DFT results

r2SCAN+rVV10 predicts that the NbAs (103)/YScO3 (100) interface has a shortest distance across of 2.01 Å and an interface dipole of 1.33 eV.
r2SCAN+rVV10 gives the WC (10-10)/Ba3In2O6 (001) interface a shortest distance across of 2.70 Å and an interface dipole of 2.22 eV.
r2SCAN+rVV10 gives Fd-3m Si(111) on Pmn21 Cu2MgSiSe4(010) a shortest distance across of 2.26 Å.
r2SCAN+rVV10 predicts that the ZrN (100)/TmNiSb (100) interface has a shortest distance across of 1.92 Å and an interface dipole of -1.28 eV.
r2SCAN+rVV10 gives the CoSi (110)/AlSb (110) interface a shortest distance across of 2.42 Å and an interface dipole of 0.677 eV.
r2SCAN+rVV10 gives the cubic C (111)/ZrSe2 (0001) interface a shortest distance across of 1.99 Å.
r2SCAN+rVV10 gives the Ca (100)/BaWO4 (001) interface a shortest distance across of 2.29 Å and an interface dipole of 0.401 eV.
r2SCAN+rVV10 predicts that the NdCd (110)/SrCu2O2 (100) interface has a shortest distance across of 2.28 Å and an interface dipole of 1.15 eV.
r2SCAN+rVV10 gives Cmcm ZrSi2(010) on Fd-3m MgRh2O4(100) a shortest distance across of 1.75 Å.
r2SCAN+rVV10 predicts that the TaRu (110)/Si2N2O (010) interface has a shortest distance across of 1.95 Å and an interface dipole of -0.727 eV.
r2SCAN+rVV10 predicts that the HoTl (100)/hexagonal Si3N4 (10-10) interface has a shortest distance across of 2.18 Å and an interface dipole of -1.30 eV.
r2SCAN+rVV10 gives the Gd2BiO2 (001)/SrTa2O6 (100) interface a shortest distance across of 2.39 Å and an interface dipole of 0.79 eV.
r2SCAN+rVV10 gives Fm-3m NdSb(100) on P63mc ZnO(10-10) a shortest distance across of 2.35 Å and an interface dipole of -0.570 eV.
r2SCAN+rVV10 predicts that Fm-3m Al(100) on I-42d CuAlTe2(001), fit 3 has a shortest distance across of 2.39 Å and an interface dipole of -0.932 eV.
r2SCAN+rVV10 gives the Ni3Sn4 (001)/InGaSb2 (001) [zincblende (100)] interface a shortest distance across of 2.34 Å and an interface dipole of 0.0334 eV.
r2SCAN+rVV10 predicts that the Pd4Se (100)/Ba3V2O8 (01-12) interface has a shortest distance across of 2.04 Å and an interface dipole of 1.55 eV.
r2SCAN+rVV10 gives the V3Sb (110)/AlP (110) interface a shortest distance across of 2.34 Å and an interface dipole of -0.75 eV.
r2SCAN+rVV10 predicts that the TaSb2 (10-1)/Rb2S (111) interface has a shortest distance across of 2.54 Å and an interface dipole of 2.63 eV.
r2SCAN+rVV10 predicts that the CoSn (10-10)/AlGaAs2 (001) [zincblende (100)] interface has a shortest distance across of 2.36 Å and an interface dipole of -0.29 eV.
r2SCAN+rVV10 predicts that the Ar (111)/Si (111) interface, fit 4 has a shortest distance across of 3.95 Å.
r2SCAN+rVV10 gives the Al (110)/Li2S (111) interface a shortest distance across of 2.60 Å and an interface dipole of 1.34 eV.
r2SCAN+rVV10 gives Cmcm YGe(010) on Cmce Ba5Sb4(100) a shortest distance across of 2.75 Å and an interface dipole of 0.333 eV.
r2SCAN+rVV10 predicts that the cubic C (100)/Bi2TeO6 (010) interface has a shortest distance across of 1.22 Å.
r2SCAN+rVV10 gives the cubic GeTe (100)/BiS2 (10-1) interface a shortest distance across of 2.25 Å.
r2SCAN+rVV10 gives the TiGe2 (010)/hexagonal MoS2 (0001) interface a shortest distance across of 2.88 Å and an interface dipole of -0.04 eV.
r2SCAN+rVV10 gives the PtAl (111)/Tl2BeF4 (100) interface a shortest distance across of 1.76 Å and an interface dipole of 0.85 eV.
r2SCAN+rVV10 gives the 1T'-MoTe2 (001)/HgCdO2 (100) interface a shortest distance across of 3.08 Å and an interface dipole of -0.19 eV.
r2SCAN+rVV10 gives the TaAs (001)/V3Si (100) interface a shortest distance across of 2.56 Å.
r2SCAN+rVV10 gives the NdS (100)/ScPtSb (100) interface a shortest distance across of 2.32 Å and an interface dipole of -1.65 eV.
r2SCAN+rVV10 gives the SiO2 (001) [P41212]/Ca4P2O (001) interface a shortest distance across of 2.17 Å.
r2SCAN+rVV10 gives Pm-3m NiAl(110) on Pnma SrHfO3(001) a shortest distance across of 1.81 Å and an interface dipole of 1.71 eV.
r2SCAN+rVV10 gives the SiO2 (110) [I-42d]/B4C (010) interface a shortest distance across of 1.38 Å.